a dielectric-dependent hybrid with spin–orbit coupling run on BaSnO3/KTaO3 on PrScO3(001) (remark: this method failed a lab check: barrier for electrons) finished: conduction band offset ΔE_c (positive if lower in BaSnO₃) = 0.549 eV
HSE06 with spin–orbit coupling run on In₀.₁₂₅Al₀.₈₇₅As₀.₂₅Sb₀.₇₅/In₀.₀₆₂₅Al₀.₄₃₇₅Ga₀.₅Sb heterojunction, coherently strained to (001)-oriented InAs₀.₆₈₇₅Sb₀.₃₁₂₅ finished: conduction band offset ΔE_c (positive if lower in In₀.₁₂₅Al₀.₈₇₅As₀.₂₅Sb₀.₇₅) = -0.007 eV, valence band offset ΔE_v (positive if lower in In₀.₀₆₂₅Al₀.₄₃₇₅Ga₀.₅Sb) = -0.249 eV, computed energy gap of In₀.₁₂₅Al₀.₈₇₅As₀.₂₅Sb₀.₇₅ = 1.231 eV, computed energy gap of In₀.₀₆₂₅Al₀.₄₃₇₅Ga₀.₅Sb = 0.975 eV
HSE06 with spin–orbit coupling run on Zn₀.₃₇₅Cd₀.₆₂₅S₀.₅₆₂₅Se₀.₄₃₇₅/AlAs heterojunction, coherently strained to (110)-oriented GaAs (remark: this method failed a lab check: barrier for electrons) finished: conduction band offset ΔE_c (positive if lower in Zn₀.₃₇₅Cd₀.₆₂₅S₀.₅₆₂₅Se₀.₄₃₇₅) = 0.669 eV
HSE06 with spin–orbit coupling run on In0.625Ga0.375P/In0.6875Ga0.3125As0.375P0.625 on GaAs(001) finished: conduction band offset ΔE_c (positive if lower in In₀.₆₂₅Ga₀.₃₇₅P) = -0.242 eV, valence band offset ΔE_v (positive if lower in In₀.₆₈₇₅Ga₀.₃₁₂₅As₀.₃₇₅P₀.₆₂₅) = -0.291 eV, computed energy gap of In₀.₆₂₅Ga₀.₃₇₅P = 1.745 eV, computed energy gap of In₀.₆₈₇₅Ga₀.₃₁₂₅As₀.₃₇₅P₀.₆₂₅ = 1.212 eV